r2SCAN+rVV10 predicts that Zr2ZnN [C2/m] has a volume of the conventional unit cell of 127.4 Å³, a number of formula units Z of 2 and a volume per atom of 15.93 Å³.
r²SCAN predicts that TaNbBi2 [Imm2] has a volume of the conventional unit cell (8 atoms) of 183.4 Å³.
PET-MAD-S 1.6 (machine-learned potential) predicts that Ca3Zn2Cd2 [Immm] has a volume of the conventional unit cell (14 atoms) of 362.3 Å³.
r2SCAN+SOC predicts that HfZrV10 [C2/m] has a volume of the conventional unit cell of 354.7 Å³ and a number of formula units Z of 2.
r²SCAN predicts that TbNiGe [Pnma] has a volume of the conventional unit cell of 212.3 Å³, a number of atoms in the cell of 12 and a volume per atom of 17.69 Å³.
r²SCAN predicts that TaSiCSn [Pmm2] has a volume of the conventional unit cell (Z = 2) of 138.6 Å³ and a volume per atom of 17.33 Å³.
LDA predicts that Zr2N [P4_2/mnm] has a volume of the conventional unit cell of 92.54 Å³ and a number of formula units Z of 2.
r2SCAN+U gives trilithium hexafluorovanadate [Pna2_1] a volume of the conventional unit cell of 401.6 Å³ and a number of formula units Z of 4.
PET-OMat-S (machine-learned potential) predicts that B1 niobium(IV) carbide has a volume of the conventional unit cell of 91.42 Å³ and a number of atoms in the cell of 8.
r²SCAN gives AgAuZn2 [P2_1] a volume of the conventional unit cell of 127.3 Å³ and a number of atoms in the cell of 8.
PET-OMAD-S (machine-learned potential) gives NbMoN2 [P6_3/mmc] a volume of the conventional unit cell (8 atoms) of 81.53 Å³.
r²SCAN predicts that NdAsS [Pnma] has a volume of the conventional unit cell (12 atoms) of 273.1 Å³.
PBE predicts that wolfram [I4/mmm] has a volume of the conventional unit cell (2 atoms) of 32.98 Å³.
HSE06 predicts that In3AlSb4 [Pm] has a volume of the conventional unit cell of 268.1 Å³, a number of formula units Z of 1 and a volume per atom of 33.52 Å³.
PBE gives InGaScAlO6 [Cm] a volume of the conventional unit cell (20 atoms) of 237.2 Å³.
r²SCAN predicts that Sc2PtSi6 [Cmmm] has a volume of the conventional unit cell of 295.0 Å³, a number of atoms in the cell of 18 and a volume per atom of 16.39 Å³.